DFT results

Compound, Space group, System, Functional, Remark, Result
TlCuZrS3, No. 63, n-type carriers, HSE06 with spin–orbit coupling, -, maximum PF/τ at 300 K 20 ×10¹⁰ W/(m K² s); maximum PF/τ at 600 K 41 ×10¹⁰ W/(m K² s); maximum PF/τ at 900 K 59 ×10¹⁰ W/(m K² s)
LaBiO4, No. 14, at a temperature of 600 K, r2SCAN meta-GGA, -, "a-axis lattice thermal conductivity 1.6 W m-1 K-1; κL,b 2.3 W m-1 K-1; lattice thermal conductivity along the c axis 2.6 W m-1 K-1"
Cr4AlSiC2, No. 187, -, r2SCAN meta-GGA, -, largest on-site spin moment (sphere-integrated) 1.31 μB; energy difference E_non-AM − EAM between the most stable non-altermagnetic and altermagnetic orders -120 meV per magnetic atom
TiP3N6, P1, -, r2SCAN+rVV10, -, density ρ 3.42 g/cm^3; energy relative to competing phases 40 meV atom⁻¹; cohesive energy 5.20 eV per atom
Ba4Bi3NiO12, No. 229, -, r2SCAN+U, "metallic, and in good metals electrons carry most of the heat", K/G 1.65; longitudinal sound velocity 5.33 km s⁻¹; shear wave velocity 3.08 km s⁻¹; average elastic wave velocity vm 3.42 km s⁻¹; Debye temperature θD 411 K; minimum lattice thermal conductivity κ_min 1.0 W m-1 K-1
V9S8, P1, -, r2SCAN meta-GGA, -, ΔHf -1.10 eV per atom
Li4AlNbO6, No. 5, -, r2SCAN meta-GGA, -, "mh* (9° from c*) 1.3 mₑ; effective mass of holes at 9° to the a-axis 3.1 mₑ; m*h,b 5.5 mₑ"
K2LiTaO4, No. 82, -, r2SCAN meta-GGA, -, magnitude of CQ(Ta) 693 MHz; highest Ta NQR frequency 149 MHz; EFG Vzz (O) 1.19 ×10²¹ V/m²; ηQ(O) 0.22; magnitude of CQ(O) 0.739 MHz; highest O NQR frequency 0.220 MHz